Calculated properties

- Sm₂(CN₂)NCl in Cmmm: r²SCAN electron band mass 0.78 m_e
- C11H11NO4 in P21: r2SCAN+rVV10 electron band mass 3.10 m_e
- Mg₂CdZnS₄ in P3m1: PBEsol electron band mass 0.19 m_e
- TlInAl₂Br₈ in R-3: r2SCAN+rVV10 electron band mass 1.10 m_e
- B₁₈H₁₆S₂ in P2₁/c: r2SCAN+rVV10 electron band mass 5.40 m_e
- Zn₈Se₇S in F-43m: r²SCAN electron band mass 0.14 m_e
- Pb₂EuI₆ in R-3m: r2SCAN+rVV10 electron band mass 0.42 m_e
- CaPdO₃ in P6₃/mmc, 12 GPa: r²SCAN electron band mass 0.81 m_e
- C₇H₁₇Cl₃NOTa in P-1: r2SCAN+rVV10 electron band mass 10.00 m_e
- C₃H₁₂AlN in R3m, 1 GPa: optB88-vdW (remark: doubtful) electron band mass 1.78 m_e
- Li2InRhO4 in P2/m: r²SCAN electron band mass 1.00 m_e
- Ag5(PO4)F2 in Amm2: r²SCAN electron band mass 0.45 m_e
- BaMo₆O₁₀ in Pnma: r2SCAN+U electron band mass 4.20 m_e
- Pb₂CdO₂ICl in Cm: LDA electron band mass 0.42 m_e
- KFeO₆Cl in P312: r²SCAN (remark: doubtful) electron band mass 4.97 m_e
- CsKH₂Cl₄ in I422: OFR2 electron band mass 0.45 m_e
- KHBr₂ in R-3m: PBEsol electron band mass 0.43 m_e
- CaC₄S₄ in I4₁/amd: r2SCAN+D3(BJ) (remark: doubtful) electron band mass 0.93 m_e
- C7H8N4S in P21: r2SCAN+rVV10 electron band mass 6.60 m_e
- C₁₂H₁₁CuIN₃S₂ in P-1: r2SCAN+rVV10 electron band mass 9.40 m_e
- BaV(BF4)F6 in Pnma: r²SCAN electron band mass 50.00 m_e
- C8H26Al2N4 in P-1, at 6 GPa: HSE06+D3(BJ) electron band mass 1.33 m_e
- TlYbF₃ in Pm-3m: HSE06 electron band mass 0.44 m_e
- Ca6N3I2Br in P-3m1: r²SCAN electron band mass 0.61 m_e
- Na₂NiCrF₇ in Imma: PBEsol electron band mass 2.42 m_e
- C20H14ClNO4 in P-1: r2SCAN+rVV10 electron band mass 19.00 m_e
- BeCaSnSiP₄ in I-4: LDA electron band mass 0.31 m_e
- Rb3Ca2H4F3 in Immm: r²SCAN electron band mass 1.10 m_e
- BaPdS₂ in Cmcm, -2% (001) biaxial strain: r²SCAN electron band mass 0.58 m_e
- Sr2CaRhO6 in Fm-3m: r²SCAN electron band mass 0.76 m_e
- C₆H₄CdN₂O₄S₃ in P2₁2₁2₁: r2SCAN+rVV10 electron band mass 15.00 m_e
- Ba₂CaF₆ in Immm: WC electron band mass 0.51 m_e